Calculated properties

r2SCAN meta-GGA predicts that InPt3Sr3 [C2/m] has a Sr 4d PDOS at EF (states/eV/Sr atom) of 0.26, a Pt 5d PDOS at EF (states/eV/Pt atom) of 0.18, an In 5s PDOS at EF (states/eV/In atom) of 0.073 and an In 5p PDOS at EF (states/eV/In atom) of 0.48. r2SCAN meta-GGA gives Cu2BiS3 [Fdd2] a Bi 6s PDOS at EF (states/eV/Bi atom) of 0.079, a Bi 6p PDOS at EF (states/eV/Bi atom) of 0.090, a Cu 3d PDOS at EF (states/eV/Cu atom) of 0.71 and a S 3p PDOS at EF (states/eV/S atom) of 0.74.